Simulation summary

Within DFT-r2SCAN, monoclinic Sc₅Co₂ (C2/c) is found to have a density of electronic states at εF of 1.12 per eV per atom.
orthorhombic BaNi₂As₄ (Fddd) was studied in DFT-r2SCAN, where its computed bandgap energy equals 0.0 eV.
Yb3InN2 (P63/mmc) was studied in DFT-PBEsol, where its N(E) within ~0.4 eV of EF equals 0.919 states/eV per atom.
Mobile electrons in hexagonal BaCuAs (P6₃/mmc) was studied in r2SCAN + SOC (remark: The undoped crystal's own electrons and holes change the coefficient by 10 μV/K or more up to 10²⁰ per cm³ at 300 K, up to 10²⁰ at 600 K and up to 10²¹ at 900 K, and the second set's often at heavier doping and lower temperature too. Those values, of which some even have their sign reversed, hang on the overlap, and on giving electrons and holes the same relaxation time. r2SCAN can close a real gap. HSE06 gives these bands a gap of 0.10 eV), where its Seebeck coefficient S at T = 900 K and doping concentration 1e+20 cm⁻³ equals -17 μV/K and its Seebeck coefficient S at T = 900 K and doping concentration 1e+21 cm⁻³ equals -82 μV/K.
Within DFT-r2SCAN, tetragonal ZrMnPt₂ (I4/mmm) is found to have a reflectivity at 450 nm of 49 %, a reflectivity at 550 nm of 52 %, a reflectivity at 633 nm of 61 % and a reflectivity at 650 nm of 62 %.
monoclinic Mg₃In₄Bi (C2/m) was studied in DFT-r2SCAN, where its lightness in the CIE L*a*b* color space equals 93, its a* equals 0.00, its b* coordinate in CIELAB colour space equals 0.00 and its chroma C* equals 1.
Within DFT-r2SCAN, rhombohedral MgZr(SO₄)₃ (R3c) (remark: has imaginary modes) is found to have an ion-clamped dielectric constant of 2.54, an ε0 − ε∞ of 4.75, a refractive index (RI) of 1.60, a birefringence magnitude of 0.020, a normal-incidence reflectivity from ε∞ of 0.053 and an electronic polarizability of 20.2 Å³ per formula unit.
Within r2SCAN+rVV10, monoclinic vanadium oxytrifluoride (P2₁/c) is found to have a V 3d electron count per atom (filled states) of 2.8, an occupied V 3d band center relative to the valence band maximum of -2.57 eV, an O 2p electron count per atom (filled states) of 4.3, an occupied O 2p band center relative to the valence band maximum of -0.87 eV, a F 2p electron count per atom (filled states) of 5.5 and an occupied F 2p band center relative to the valence band maximum of -2.28 eV.
triclinic C₂₂H₂₈N₂NiO₁₀ (P-1) was studied in r2SCAN+rVV10, where its mh* (∥ a) equals 4.1 m₀.
Within DFT-r2SCAN, orthorhombic CuZn₂Al (Pmmn) is found to have an ε1 at 633 nm of -7.7 and an ε″(633 nm) of 47.
orthorhombic Cd₂TiO₄ (Pnma) was studied in DFT-r2SCAN, where its enthalpy of formation equals -2.1 eV/atom.
Within DFT-r2SCAN, a monoclinic rubidium chlorochromate(100) slab (P2₁/c) (terminated by O over Rb) is found to have a surface relaxation Δz of the outer O atoms (relative to the slab center, outward positive) of 0.04 Å.
Within DD-RSH-CAM with spin-orbit coupling, tetragonal AgHg₂AlS₄ (I-42m) is found to have an offset of the lowest direct gap above the band gap calculated with DD-RSH-CAM of 0.03 eV.
Within r2SCAN+rVV10, rhombohedral Tl₄Bi₃SbSe₈ (R-3m) is found to have a Sb 5s electron count per atom (filled states) of 1.9, an occupied Sb 5s band center relative to the valence band maximum of -8.57 eV, a Sb 5p electron count per atom (filled states) of 2.4, a Se 4p electron count per atom (filled states) of 4.5 and an occupied Se 4p band center relative to the valence band maximum of -2.81 eV.
Within HSE06+D3(BJ), orthorhombic arsenic trifluoride (Pna2₁) (at 4.5 GPa) is found to have a lowest optical phonon frequency at Γ (imaginary shown as negative) of 33.19 cm^-1.
Within DFT-PBEsol, tetragonal CsCd₄Bi₃ (P4/mmm) (remark: doubtful: it relaxed to a cell whose proportions differ from the given one's by over 8%) is found to have a reflectance R at λ = 589 nm of 54.36 %, a refractive index at 589 nm of 3.646, an optical constant k at λ = 589 nm of 3.220, a refractive index at 193 nm of 0.520 and an optical constant k at λ = 193 nm of 1.624.
Within DD-RSH-CAM, an O vacancy defect (Vac_{O}) in downeyite (selenium dioxide) (remark: further charges may be stable; The perfect crystal gains by a distortion that a defect or a carrier set off in another calculation, so it is probably unstable at 0 K, and these numbers are for the undistorted form) is found to have an E(+/2+) - E_VBM of 2.34 eV, an E_CBM - E(+/2+) of 4.23 eV, an E(0/+) - E_VBM of 2.49 eV and an E_CBM - E(0/+) of 4.08 eV.
Within DFT-r2SCAN, Sr2Pd3In6 (P-62m) is found to have an imaginary dielectric function ε2 (interband only) at 3 eV of 6.7 and an imaginary dielectric function ε2 (interband only) at 5 eV of 4.1.
Ni5SnB (P4/mmm) was studied in DFT-r2SCAN, where its density of electronic states at εF equals 0.66 per eV per atom.
Electrons in Na3RhH6 (Pnma) was studied in r2SCAN + SOC, where its Seebeck coefficient S at T = 300 K and doping concentration 1e+18 cm⁻³ equals -503 μV/K, its Seebeck coefficient S at T = 300 K and doping concentration 1e+19 cm⁻³ equals -307 μV/K, its Seebeck coefficient S at T = 300 K and doping concentration 1e+20 cm⁻³ equals -132 μV/K and its Seebeck coefficient S at T = 300 K and doping concentration 1e+21 cm⁻³ equals -36 μV/K.
Within DFT-r2SCAN, orthorhombic Tb₃CrSe₆ (Pnnm) (remark: 4f levels left out) is found to have an energy above the convex hull of 6 meV per atom, a ρ_calc of 7.22 g cm⁻³ and a total magnetization excluding 4f moments of 3 μB per formula unit.
monoclinic Tl₂Au₂ThTe₄ (C2/m) was studied in r2SCAN+rVV10, where its V/N equals 31 Å³/atom.
tetragonal MgTiNi (P4/nmm) was studied in DFT-r2SCAN, where its ρ_calc equals 4.64 g cm⁻³, its decomposition energy ΔEd (compound minus competing phases) equals 42 meV per atom, its atomisation energy per atom equals 3.90 eV/atom and its DOS(EF) equals 0.86 per eV per atom.
monoclinic MgZn₃S₄ (Pm) was studied in DFT-r2SCAN, where its dω/dP of the highest-frequency phonon equals 7.6 cm-1/GPa, its Grüneisen parameter γi of the highest-wavenumber mode equals 1.50, its minimum of −∂ln ωi/∂ln V over modes with ωi ≥ 50 cm-1 equals -1.2 and its bulk modulus equals 73 GPa.
Within DFT-r2SCAN, rhombohedral Pu₂AsS (R-3m) is found to have a reflectivity at 450 nm of 31 %, a reflectivity at 550 nm of 37 %, a reflectivity at 633 nm of 35 % and a reflectivity at 650 nm of 37 %.
orthorhombic Sr₂Ir₃Al₉ (Cmcm) was studied in DFT-r2SCAN, where its C11 equals 233 GPa, its C12 equals 79.0 GPa, its C13 equals 38.4 GPa, its C22 equals 235 GPa, its C23 equals 58.5 GPa and its C33 equals 192 GPa.
orthorhombic Ga₂S₂Se (Imm2) was studied in DFT-PBEsol, where its bulk modulus B0 equals 35 GPa.
Within r2SCAN+rVV10, rhombohedral La₈SnBi₄Te₃ (R-3m) is found to have an enthalpy of formation of -1.5 eV/atom.
Within DFT-r2SCAN, a tetragonal Nd₂Ni₂In(301) slab (P4/mbm) (spin-paired calculation) is found to have an E_surf of 1.1 J/m^2.
Within WC, the (100) surface of BaMnFeAs2 (I-4m2) (7.9 Å film) is found to have a WF of 3.4 eV.
trigonal ScInSnCl₆ (P312) was studied in DFT-r2SCAN, where its r2SCAN Eg w/o SOC equals 2.74 eV.
Pmnb lithium manganese silicate was studied in r2SCAN+U, where its energy offset ΔE to the next same-spin valence band equals 0.00 eV.